Computed values

With MS-B86bl, we obtain for trigonal In2GaN2As (space group P3m1) a unit cell volume (Z = 1) of 108.8 Å³.

With r2SCAN+rVV10, we obtain for monoclinic Ag2PbAl2Sn3S8 (space group P21/c) a cell volume of 1491 Å³ and a number of formula units Z of 4.

Calculations on monoclinic AgCd2InS4 (space group Cm) with r2SCAN yield a volume of the unit cell of 400.6 Å³ and a number of atoms in the cell of 16.

With PET-OMat-S+D3(BJ) (machine-learned potential), we obtain for monoclinic GaIn4BAs6 (space group Cm) a unit-cell volume (Z = 2) of 594.0 Å³.